| compound | space group | system | theory | energy of CO on one atom less that at its best other site, in the RPA [eV] |
|---|---|---|---|---|
| Ni7B3 | P6_3mc, #186 | (0001) surface plane | the study of adsorption in the RPA (on RPBE's orbitals and structures) | -0.03 |